Simulation summary

compound & space group & system & method & harmonic heat capacity at 298 K by r2SCAN [J/(mol K)] \\
\hline
hexagonal YCuZn4 & P-6m2, no. 187 & element: Zn & r2SCAN, harmonic, at constant volume & 143.4 \\
orthorhombic ScNbP & Pnma, no. 62 & - & r2SCAN, harmonic, at constant volume & 66.3 \\
rhombohedral HgInAsSe & R3m, no. 160 & - & r2SCAN, harmonic, at constant volume & 96.0 \\
tetragonal LiTi4N5 & I4/m, no. 87 & - & r2SCAN, harmonic, at constant volume & 178 \\
cubic Li3Pt4Ge & Im-3m, no. 229 & - & r2SCAN, harmonic, at constant volume & 172.8 \\
cubic OsIr3Al4 & Im-3m, no. 229 & - & r2SCAN, harmonic, at constant volume & 176.0 \\
tetragonal tantalum tetratelluride (TaTe4) & P4/ncc, no. 130 & - & r2SCAN+rVV10, harmonic, at constant volume & 121.0 \\
cubic HfNb3C4 & Pm-3m, no. 221 & - & r2SCAN, harmonic, at constant volume & 148.8 \\
cubic FeIr & Pm-3m, no. 221 & - & r2SCAN, harmonic, at constant volume & 46.6 \\
tetragonal Tl2CdSiTe4 & I-42m, no. 121 & element: Tl & r2SCAN+rVV10, harmonic, at constant volume & 192.0 \\
cubic Ba3Ta4O12 & Im-3m, no. 229 & - & r2SCAN, harmonic, at constant volume & 380 \\
orthorhombic Y3AlO6 & Cmc2_1, no. 36 & - & r2SCAN, harmonic, at constant volume & 189 \\
Zn2GeSiP4 & I-4 & - & r2SCAN, harmonic, at constant volume & 170.4 \\
defect chalcopyrite zinc aluminum selenide (ZnAl2Se4) & - & - & r2SCAN, harmonic, at constant volume & 158.9 \\
hexagonal AlAs2O6 & P6_3, no. 173 & - & r2SCAN, harmonic, at constant volume & 154.8 \\
KNa8V3O3S9 & Cmc21 & - & r2SCAN, harmonic, at constant volume & 526 \\
hexagonal ReB2 & P63/mmc & - & r2SCAN, harmonic, at constant volume & 46.2 \\
Ni3InSn2 & P6/mmm & - & r2SCAN, harmonic, at constant volume & 142.2 \\
monoclinic PdAg2 & C2/m, no. 12 & - & r2SCAN, harmonic, at constant volume & 72.6 \\
Ag2ZnSiSe2S2 & C2 & element: Zn & r2SCAN, harmonic, at constant volume & 182.4 \\
hexagonal CaCu3Zn2 & P6/mmm, no. 191 & - & r2SCAN, harmonic, at constant volume & 142.8 \\
orthorhombic Hf7B4C4 & Immm, no. 71 & - & r2SCAN, harmonic, at constant volume & 276 \\
MgRe2N4 & Pbcn & - & r2SCAN, harmonic, at constant volume & 115.5 \\
InPb2Sb & I-42d & - & r2SCAN+rVV10, harmonic, at constant volume & 97.6 \\